First-principles data

When monoclinic CsRbSiSeS₂ (C2/m, #12) is calculated with r²SCAN+rVV10, the unit-cell volume (Z = 4) is 772.8 Å³.